{"formula": "Al4C2SeS", "sg": "I-4", "case": "holmium atom occupying an aluminum lattice site", "xc": "r2SCAN with HSE06 band edges", "number of unpaired electrons outside 4f shells in charge state +2": 0.00, "number of unpaired electrons outside 4f shells in charge state +1": 1, "number of unpaired electrons outside 4f shells in charge state 0": 0.00}
{"formula": "Cs3Pr2PmS6", "sg": "C2/m", "case": "vacant praseodymium site", "xc": "r2SCAN+rVV10 with HSE06 band edges", "remark": "further charges may be stable", "number of unpaired electrons outside 4f shells in charge state +3": 0.00, "number of unpaired electrons outside 4f shells in charge state +1": 0.00, "number of unpaired electrons outside 4f shells in charge state -1": 0.00, "number of unpaired electrons outside 4f shells in charge state -2": 1, "number of unpaired electrons outside 4f shells in charge state -3": 0.00}
{"formula": "ScWN3", "sg": "P21/m", "case": "dysprosium atom occupying a scandium lattice site", "xc": "r2SCAN with HSE06 band edges", "number of unpaired electrons outside 4f shells in charge state +1": 1, "number of unpaired electrons outside 4f shells in charge state 0": 0.00}
{"formula": "Ca4AsPO", "sg": "I4mm", "case": "Nd on Ca's site, site 2a at 0 0 0.35", "xc": "r2SCAN with HSE06 band edges", "number of unpaired electrons outside 4f shells in charge state +1": 0.00, "number of unpaired electrons outside 4f shells in charge state 0": 1}
{"formula": "Bi3GaS6", "sg": "Cmc21", "case": "promethium atom occupying a bismuth lattice site, Wyckoff position 8b at (0.19, 0.4, 0.07)", "xc": "r2SCAN+rVV10 with HSE06 band edges", "remark": "further charges may be stable; Its formation energy is below zero at every Fermi level, so either the crystal takes up this defect in bulk, or a competing phase that would limit it isn't listed", "number of unpaired electrons outside 4f shells in charge state +3": 1, "number of unpaired electrons outside 4f shells in charge state +2": 0.00, "number of unpaired electrons outside 4f shells in charge state 0": 0.00}
{"formula": "Ca3Al2As4", "sg": "C2/c", "case": "thulium atom occupying a calcium lattice site, Wyckoff position 4e at (0, 0.1, 0.25)", "xc": "r2SCAN with HSE06 band edges", "number of unpaired electrons outside 4f shells in charge state +1": 0.00, "number of unpaired electrons outside 4f shells in charge state 0": 1}